Simulation summary

Calculations on Cs<sub>3</sub>IO<sub>5</sub> (space group P4/nmm) with r2SCAN yield a magnetic moment of 0.00 μB/formula unit.